DFT results

Crystal & Space group & Case & Functional & Remark & Result \\
\hline
Al$_2$GaTi$_3$ & Cmmm, orthorhombic & - & DFT-r2SCAN & - & Ti 3d projected DOS at the Fermi level (states/eV per Ti atom) 1.20; Ga 4s projected DOS at the Fermi level (states/eV per Ga atom) 0.009; Ga 4p projected DOS at the Fermi level (states/eV per Ga atom) 0.17; Al 3p projected DOS at the Fermi level (states/eV per Al atom) 0.17 \\
P63/mmc Cr2AlC(0001) on Pnma LaRhO3(110) & - & - & r²SCAN+rVV10 & this method failed a lab check: work of separation & separation work 2.98 J/m² \\
MnNb3S6 & P6322 & - & DFT-r2SCAN & - & net magnetic moment μ 0.43 μB per atom \\
Ga$_5$NPAs$_3$ & P1, triclinic & P1 ordered phase, 45% dissimilar pairs & DFT-r2SCAN & - & computed energy gap 0.31 eV \\